Computed values

## tetragonal MgCa₂F₆ (No. 136)
r²SCAN results
average on-site force constant of Ca: 168 N/m
average on-site force constant of Mg: 179 N/m
average on-site force constant of F: 98 N/m

## tetragonal RhFeYSi₂ (No. 119)
r²SCAN results
remark: metallic, and in good metals electrons carry most of the heat
bulk/shear modulus ratio: 1.68
longitudinal speed of sound: 6.13 km s⁻¹
transverse speed of sound: 3.53 km s⁻¹
average acoustic velocity: 3.92 km s⁻¹
Debye temperature θ_D: 466 K
minimum lattice thermal conductivity: 1.2 W/(m·K)